Simulation summary

Within r2SCAN meta-GGA, Co$_6$Sc$_{12}$Te [Im$\bar{3}$] is found to have a magnitude of the Co spin magnetic moment with spin-orbit coupling of 0.48 μB and a net spin moment with SOC of 0.73 μB per formula unit. UScF$_6$ [Fm$\bar{3}$m] was studied in r²SCAN+U, where its magnitude of the U spin magnetic moment with spin-orbit coupling equals 2.39 μB and its net spin moment with SOC equals 2.91 μB per formula unit. Within r²SCAN+rVV10, Ce$_3$TlRb$_3$Se$_8$ [R$\bar{3}$m] is found to have a magnitude of the Ce spin magnetic moment with spin-orbit coupling of 0.63 μB and a net spin moment with SOC of 1.79 μB per formula unit. FeTl$_2$Br$_2$F$_2$ [C2/m] was studied in r²SCAN+U+rVV10, where its magnitude of the Fe spin magnetic moment with spin-orbit coupling equals 3.33 μB. Tl2TcI4Cl2 [C2/m] was studied in r²SCAN+rVV10, where its magnitude of the Tc spin magnetic moment with spin-orbit coupling equals 2.01 μB. Within r²SCAN+U, PuSrCs$_2$O$_4$ [P2/m] is found to have a magnitude of the Pu spin magnetic moment with spin-orbit coupling of 3.39 μB. Within r2SCAN meta-GGA, CrPtZn2 [Fm-3m] is found to have a magnitude of the Cr spin magnetic moment with spin-orbit coupling of 3.49 μB. Within r2SCAN meta-GGA, PuBiSr$_2$O$_6$ [C2/m] is found to have a magnitude of the Pu spin magnetic moment with spin-orbit coupling of 2.59 μB. NpCuAgCl$_6$ [P$\bar{3}$1c] was studied in r²SCAN+U+rVV10, where its magnitude of the Np spin magnetic moment with spin-orbit coupling equals 2.74 μB and its net spin moment with SOC equals 2.87 μB per formula unit. Within r²SCAN+rVV10, NpCuBaSe$_3$ [P2$_1$/m] is found to have a magnitude of the Np spin magnetic moment with spin-orbit coupling of 3.55 μB and a net spin moment with SOC of 3.88 μB per formula unit. Hg$_2$Fr$_3$F$_9$ [P$\bar{3}$m1] was studied in r2SCAN meta-GGA, where its magnitude of the Hg spin magnetic moment with spin-orbit coupling equals 0.22 μB. Within r2SCAN meta-GGA, U$_2$AsN$_2$ [P$\bar{3}$m1] is found to have a magnitude of the U spin magnetic moment with spin-orbit coupling of 1.15 μB, a magnitude of the As spin magnetic moment with spin-orbit coupling of 0.12 μB and a net spin moment with SOC of 2.73 μB per formula unit. PuK$_2$SbS$_4$ [P2/m] was studied in r²SCAN+rVV10, where its magnitude of the Pu spin magnetic moment with spin-orbit coupling equals 4.54 μB. Within r2SCAN meta-GGA, Cu$_2$YSrBaTlO$_7$ [Pm] is found to have a magnitude of the Cu spin magnetic moment with spin-orbit coupling of 0.49 μB. PuCdLi$_2$Cl$_8$ [P2/m] was studied in r²SCAN+rVV10, where its magnitude of the Pu spin magnetic moment with spin-orbit coupling equals 3.66 μB and its net spin moment with SOC equals 3.84 μB per formula unit. Within r²SCAN+rVV10, NpCe$_2$Tl$_3$S$_6$ [C2/m] is found to have a magnitude of the Ce spin magnetic moment with spin-orbit coupling of 1.01 μB, a magnitude of the Np spin magnetic moment with spin-orbit coupling of 3.44 μB and a net spin moment with SOC of 5.85 μB per formula unit. PuScPbO$_6$ [P$\bar{3}$1c] was studied in r2SCAN meta-GGA, where its magnitude of the Pu spin magnetic moment with spin-orbit coupling equals 1.07 μB. Within r2SCAN meta-GGA, C14 Os$_2$Pu is found to have a magnitude of the Pu spin magnetic moment with spin-orbit coupling of 4.35 μB and a net spin moment with SOC of 3.88 μB per formula unit. Within r2SCAN meta-GGA, FeNb$_3$Ta$_4$ [P4/mmm] is found to have a magnitude of the Fe spin magnetic moment with spin-orbit coupling of 1.89 μB and a net spin moment with SOC of 0.80 μB per formula unit.